{"compound": "Ti2V4O9", "space_group": "No. 165", "system": "temperature: 300, grain: 50, mass of: Ti, mass: 17.0", "method": "Boltzmann equation in r²SCAN+U, with Ti's mass set to 17", "mean relative phonon linewidth at 300 K (BTE, r2SCAN+U, one element's mass changed) [%]": 0.96, "relative coherence contribution to the lattice thermal conductivity at 300 K (BTE, r2SCAN+U, mass of one element modified) [%]": 3.33, "four-phonon scattering fraction for heat-carrying phonons at 300 K (BTE, r2SCAN+U, one element's mass changed) [%]": 2.4, "phonon mean free path at 50% cumulative lattice thermal conductivity at 300 K (BTE, r2SCAN+U, one element's mass changed) [nm]": 67.4}